Task: estimate the SCAN+rVV10 result for ZnTiN2 [I-42d] (remark: doubtful: it includes the strain energy of another functional's geometry).
Answer: formation energy -1.11 eV per atom

Q: What does r²SCAN give for Hf2TiN2 [No. 12]?
A: The C44 is 119 GPa, the C55 is 141 GPa, the C66 is 124 GPa, the C15 is 3.7 GPa, the C25 is 17.0 GPa and the C35 is -21.7 GPa.

Q: What does GGA-PBEsol give for RbCdSbCl6 [No. 149] (+2.4% (0001) biaxial strain, out-of-plane dimension fixed)?
A: The strain energy per atom is 4.295 meV atom⁻¹ and the average in-plane stress (tensile positive) is 0.997 GPa.

Q: What does r²SCAN give for LiMgPd2In2 [No. 164]?
A: The In-site field-gradient asymmetry parameter is 0.00, the size of the In NMR quadrupolar coupling CQ is 67.3 MHz and the highest NQR transition frequency for In is 11.2 MHz.

Q: What does r2SCAN with HSE06 band edges give for the Co_Ta defect in Sr2InTaO6 [No. 12] (in the growth regime where the defect forms most readily)?
A: The formation energy at the VBM for charge state -3 is 9.80 eV and the formation energy at the VBM for charge state -4 is 15.72 eV.

Task: estimate the r²SCAN result for Mg3MoN4 [Pmn21].
Answer: slope of the VB edge energy vs. temperature at room temperature in a fixed cell 0.31 meV/K, VBM ZPR (fixed lattice) 186 meV and VBM renormalization at room temperature without thermal expansion 238 meV

Q: What does r2SCAN+U give for ZnNiGaO4 [No. 15]?
A: The max. atomic-sphere spin moment ms is 1.01 μB, the average spin splitting in the highest 1 eV of occupied states is 0.059 eV, the mean spin-splitting energy over the first 1 eV of the unoccupied bands is 0.051 eV and the energy of the most stable non-altermagnetic spin configuration with respect to the most stable altermagnetic one is 0.2 meV per magnetic atom.

Task: estimate the r²SCAN result for Mg6AgIn3 [P21/m].
Answer: free-carrier plasma frequency 6.09 eV, rms Fermi velocity ⟨v_F²⟩^(1/2) 9.29 ×10⁵ m/s, ρ·λ 13.0 ×10⁻¹⁶ Ω m², ωp,min 5.45 eV, max. plasma freq. 6.80 eV and resistivity–mean free path product along the best axis 11.0 ×10⁻¹⁶ Ω m²

Task: estimate the HSE result for BiF4 [No. 139].
Answer: theoretical band-gap energy 2.36 eV

Task: estimate the HSE result for Ce6CO5 [No. 12].
Answer: largest magnitude of the magnetisation integrated over one Ce-centred atomic sphere 0.93 μB

Q: What does r²SCAN give for Y2Pd3GaGe4 [P-4m2]?
A: The average net Bader charge per Y atom is 1.76 e, the average net Bader charge per Pd atom is -0.90 e, the average net Bader charge per Ga atom is 0.24 e and the average net Bader charge per Ge atom is -0.27 e.

Q: What does HSE give for the (10-10) surface of Ti3TaIn2 [P-3m1] (12.1 Å film) (remark: doubtful: it includes the strain energy of another functional's geometry)?
A: The surface energy is 2.01 J m-2.

Q: What does HISS give for CuHg2InTe4 [No. 8]?
A: The theoretical minimum vertical band gap is 0.772 eV.

Q: What does HSE give for Ra3SeO6 [No. 148]?
A: The theoretical band-gap energy is 4.31 eV.

Task: estimate the r²SCAN result for V2Pd3 [No. 139].
Answer: ε″ (interband, 0.5 eV) 93, ε″ (interband, 0.75 eV) 73, ε″ (interband, 1 eV) 52, ε″ (interband, 1.25 eV) 40, ε″ (interband, 1.5 eV) 32 and ε″ (interband, 2 eV) 23

Q: What does r2SCAN+U give for CaLaMnSnO6 [P1]?
A: The dE_g/dP is -21.1 meV/GPa, the theoretical band gap volume deformation potential is 3.26 eV, the theoretical derivative of the smallest direct gap with respect to ln V is 2.54 eV, the d ln μ/d ln V of the magnetic moment μ is 0.21 and the bulk modulus is 154 GPa.

Q: What does r2SCAN+rVV10 give for Sr3RhBi3 [No. 12]?
A: The EFG tensor eigenvalue Vzz for Rh is 3.12 ×10²¹ V/m² and the Rh-site field-gradient asymmetry parameter is 0.74.

Task: estimate the r²SCAN result for Hf3FeC [No. 63].
Answer: Hf 5d partial density of states at the Fermi level per eV per Hf atom 0.63, Fe 3d partial density of states at the Fermi level per eV per Fe atom 0.76 and C 2p partial density of states at the Fermi level per eV per C atom 0.11

Q: What does HSE12+SOC give for TiPt2Se3Te3 [No. 156] (in the unit cell of HfPt2Se3Te3)?
A: The density of electronic states g(E) within roughly 0.2 eV on either side of the Fermi level is 0.125 states/eV per atom.

Q: What does BEEF-vdW give for MgPd4Zn2Ga [No. 65] (P = 8 GPa)?
A: The density of electronic states g(E) within roughly 0.4 eV on either side of the Fermi level is 0.302 states/eV per atom.

Task: estimate the r²SCAN result for Ti4Au2CN [No. 164].
Answer: number of 3d electrons per titanium atom in filled states 2.8, barycentre of the filled part of the Ti 3d band referenced to the Fermi energy -2.42 eV, number of 5d electrons per gold atom in filled states 9.6, barycentre of the filled part of the Au 5d band referenced to the Fermi energy -4.78 eV, number of 2p electrons per carbon atom in filled states 3.4 and barycentre of the filled part of the C 2p band referenced to the Fermi energy -3.48 eV

Q: What does r²SCAN give for Na2SrNp2O7 [No. 139]?
A: The effective mass of conduction electrons within the a–b plane is 5.2 m0.

Task: estimate the r²SCAN result for LaYO2(O2) [No. 8].
Answer: energy separation between the two highest valence bands 0.02 eV

Task: estimate the r²SCAN result for the (001) facet of Nb2AuSn [No. 139] (a half-occupied layer of AuSn termination above 2 Nb).
Answer: mean in-plane tensile surface stress 2.2 N/m

Q: What does r²SCAN give for EuPd2Al3 [No. 191]?
A: The d ln μ/d ln V of the magnetic moment μ is 0.05 and the bulk modulus is 104 GPa.

Q: What does r2SCAN shifted to the HSE06 gap give for Ag2HfF6 [No. 189]?
A: The long-wavelength index of refraction is 1.70, the high-frequency dielectric constant is 2.88, the real part of the complex refractive index at 589 nm is 1.71, the birefringence Δn at long wavelengths is 0.004, the Δn(589 nm) is 0.005 and the Vd is 64.

Q: What does r2SCAN+U give for Sr2La2CuMnO8 [No. 12]?
A: The dE_g/dP is 6.2 meV/GPa, the theoretical band gap volume deformation potential is -0.88 eV, the theoretical derivative of the smallest direct gap with respect to ln V is -0.90 eV, the d ln μ/d ln V of the magnetic moment μ is 0.44 and the bulk modulus is 143 GPa.

Task: estimate the r2SCAN+rVV10 result for BaMoO3 (110) [Pm-3m] deposited on Ru (0001) [P63/mmc], coincidence cell 2.
Answer: work of separation 2.08 J m-2, minimum atom–atom distance between film and substrate 2.00 Å and contact potential difference (CPD) -1.77 eV

Q: What does r²SCAN give for the (221) facet of Cu3Au-type Pt3In?
A: The surface energy is 1.58 J m-2.

Task: estimate the HSE06+D3 result for tetragonal KO2.
Answer: theoretical band-gap energy 2.25 eV

Task: estimate the r²SCAN result for TiV2Mo5 [No. 139].
Answer: nearest-neighbour Mo–Mo distance 2.69 Å, first-neighbor distance r(Ti–Mo) 2.69 Å and first-neighbor distance r(V–Mo) 2.69 Å

Task: estimate the HSE result for Zn4MnSe4Te [No. 82].
Answer: highest spin moment of any atom 4.558 μB